First-principles data

r2SCAN gives corundum-type lutetium sulfide a volume of the conventional unit cell (hexagonal axes) of 715.2 Å³, a number of atoms in the cell of 30 and a volume per atom of 23.84 Å³. r2SCAN predicts that FeHf3Pt12 (space group P4/mmm, tetragonal) has a unit cell volume (16 atoms) of 251.8 Å³. MACE-MPA-0 (machine-learned potential) predicts that Cd3SeTe2 (space group P-6m2, hexagonal) has a volume of the conventional unit cell of 164.2 Å³, a number of atoms in the cell of 6 and a volume per atom of 27.37 Å³. PET-MAD-S 1.6 (machine-learned potential) gives HfZr2W3N6 (space group P3) a conventional cell volume (Z = 1) of 140.1 Å³. r2SCAN predicts that TaNb5C6 (space group P-62m) has a unit cell volume (Z = 1) of 134.4 Å³ and a volume per atom of 11.20 Å³. MACE-MPA-0 (machine-learned potential) predicts that Sr2Y (space group I4/mmm) has a unit cell volume (6 atoms) of 266.7 Å³. PBEsol gives Ta2TiVGe4 (space group P2/m) a unit-cell volume (Z = 1) of 134.8 Å³. r²SCAN+rVV10 gives As7In24RhSe24 (space group Cm, monoclinic) a volume of the unit cell of 3221 Å³, a number of formula units Z of 2 and a volume per atom of 28.76 Å³. r2SCAN gives Mg7NiO8 (space group P4/mmm, tetragonal) a volume of the unit cell of 147.3 Å³, a number of atoms in the cell of 16 and a volume per atom of 9.205 Å³. PBEsol gives Ca3SrZn2 (space group P4mm, tetragonal) a unit cell volume of 182.8 Å³ and a number of formula units Z of 1. r²SCAN+rVV10 gives Ge3SeTe2 (space group P3m1, trigonal) a conventional cell volume of 154.0 Å³ and a number of formula units Z of 1. PET-OMat-S (machine-learned potential) gives ordered MgSe0.5Te0.5 (space group I-42d, tetragonal) a unit-cell volume of 488.2 Å³ and a number of atoms in the cell of 16. BLYP gives Na3Li(SO4)2·6H2O (space group R3c) a unit cell volume (hexagonal axes, Z = 6) of 1993 Å³ and a volume per atom of 10.38 Å³. PBE predicts that Mg2Er3Cr13 (space group R-3m) has a cell volume V (hexagonal axes, 54 atoms) of 815.4 Å³. r²SCAN+U gives O7Si2Ti2 (space group C2/m, monoclinic) a volume of the conventional unit cell of 243.3 Å³, a number of formula units Z of 2 and a volume per atom of 11.06 Å³. PBE+D3(BJ) predicts that MgZn2O3 (space group P-3m1) has a cell volume (6 atoms) of 58.13 Å³. PBE gives Al2Ni2TiW (space group Imm2, orthorhombic) a unit cell volume of 162.1 Å³ and a number of atoms in the cell of 12. LDA gives Ca2IrN2Pt (space group Pmmm, orthorhombic) a unit cell volume (6 atoms) of 94.65 Å³. r2SCAN predicts that SiTiY (space group P4/nmm, tetragonal) has a cell volume V (Z = 2) of 124.1 Å³. PBE gives rhombohedral aluminum fluoride a volume of the conventional unit cell (hexagonal axes) of 278.9 Å³ and a number of formula units Z of 6. r²SCAN+rVV10 predicts that AlBe4C2N (space group P63mc, hexagonal) has a cell volume V (Z = 2) of 123.2 Å³ and a volume per atom of 7.700 Å³. r²SCAN+rVV10 gives CaCl8Mg2Sr (space group P2/m, monoclinic) a conventional cell volume of 302.5 Å³, a number of atoms in the cell of 12 and a volume per atom of 25.21 Å³. PBE predicts that Si4TaW (space group Cmme, orthorhombic) has a unit cell volume of 342.2 Å³ and a number of formula units Z of 4. HSE06 predicts that Zn5S3Se2 (space group R-3m) has a unit-cell volume (hexagonal axes) of 521.4 Å³ and a number of formula units Z of 3. GFN1-xTB (tight binding) predicts that Al6As5P (space group R3, rhombohedral) has a unit-cell volume (hexagonal axes) of 776.7 Å³, a number of formula units Z of 3 and a volume per atom of 21.57 Å³. GFN1-xTB (tight binding) predicts that S8SnTi2Zr (space group P2/m, monoclinic) (remark: doubtful: it relaxed to a cell whose proportions differ from the given one's by over 8%) has a cell volume V (12 atoms) of 216.1 Å³. MACE-MPA-0+D3(BJ) (machine-learned potential) gives GaIn3Se2Te2 (space group P3m1, trigonal) a unit cell volume of 249.4 Å³, a number of formula units Z of 1 and a volume per atom of 31.17 Å³. r²SCAN+U gives rocksalt manganese(II) oxide a unit cell volume of 87.68 Å³ and a number of atoms in the cell of 8. PET-OMAD-S (machine-learned potential) gives Ti4CN2 (space group P1) a cell volume of 149.9 Å³ and a number of formula units Z of 2. PET-MAD-S 1.6 (machine-learned potential) gives AlCu2Pt (space group P-3m1, trigonal) a volume of the unit cell (Z = 1) of 53.86 Å³. PBE+D3(BJ) predicts that IPZn2 (space group P3m1, trigonal) has a unit cell volume of 100.8 Å³ and a number of atoms in the cell of 4. HSE06 gives fergusonite praseodymium niobate a unit-cell volume (Z = 4) of 327.4 Å³ and a volume per atom of 13.64 Å³.